[PBEsol] EuAuGe (Imm2): spin-resolved e-ph coupling parameter λ (minority spin) = 0.27, electron–phonon transport coupling constant λtr for minority-spin carriers = 0.29
[PBEsol] Ni5Pd4 (I4/mmm): spin-resolved e-ph coupling parameter λ (minority spin) = 0.42, electron–phonon transport coupling constant λtr for minority-spin carriers = 0.45
[PBEsol + spin-orbit coupling] Sn3Ge (P-4m2): electron-phonon interaction constant λel-ph = 0.05, relative contribution of the three lowest phonon branches to λ = 33 %, critical temperature for superconductivity = 0.00 K, anisotropic superconducting transition temperature = 0.00 K, renormalized Sommerfeld coefficient γ0(1 + λep) = 0.72 mJ/(K² mol of formula units), DOS at EF summed over both spin channels = 0.07 per eV per atom